Q: What does r²SCAN give for YScPt4Ga2 [P-6m2]?
A: The Drude plasma frequency is 4.72 eV, the RMS Fermi velocity is 5.57 ×10⁵ m/s, the ρ0 × λ is 13.6 ×10⁻¹⁶ Ω m², the lowest plasma frequency ωp is 3.53 eV, the max. plasma freq. is 5.21 eV and the ρλ product along the best axis is 11.4 ×10⁻¹⁶ Ω m².

Task: estimate the r2SCAN+rVV10 result for the cubic Bi2Ir2O7(100)/tetragonal Ba2ZrS4(001) interface.
Answer: shortest distance across the interface 2.15 Å and potential step due to the interface dipole 0.84 eV

Task: estimate the HSE result for Bi6TiV2O16 [C2].
Answer: calculated Eg^dir 3.47 eV, calculated electronic band gap Eg with SOC included 3.39 eV and calculated smallest same-k valence-to-conduction gap with SOC 3.39 eV

Q: What does r2SCAN+U give for the copper magnesium nickel oxide Cu15Mg8NiO32 [C2/m, monoclinic]?
A: The enthalpy of formation is -1.2 eV/atom.

Q: What does r²SCAN give for the yttrium cobalt boride Y5Co2B6 [R-3m, rhombohedral]?
A: The C11 is 261 GPa, the C12 is 40.7 GPa, the C13 is 52.0 GPa, the C33 is 148 GPa, the C44 is 59.4 GPa and the C14 is 0.6 GPa.

Q: What does r2SCAN+rVV10 give for a Pb(001)/NbC(001) stack?
A: The W_sep is 0.94 J/m², the interfacial work of adhesion (bounded above by 2γ of the metal) is 0.93 J/m², the contact angle is 0 degrees and the interface distance d_int is 2.77 Å.

Q: What does r2SCAN+rVV10 give for the potassium silver bromide KAgBr4 [C2/c, monoclinic]?
A: The energy separation between the two highest valence bands is 0.00 eV.

Task: estimate the r2SCAN with HSE06 band edges result for K_Ba in barium aluminum oxide BaAl4O7 [Pnma, orthorhombic] (remark: further charges may be stable).
Answer: ZPL energy for electron capture by the 0 charge state 4.44 eV, reorganization energy for electron capture by the q = 0 defect 1.43 eV, average phonon energy for electron capture in charge state 0 71 meV, lower bound on the electron–phonon coupling strength (Huang–Rhys S) for electron capture at defect charge 0 20.3, classical ΔEb for nonradiative electron capture at charge 0 1.58 eV and Eem (radiative e⁻ capture, initial charge 0) 3.01 eV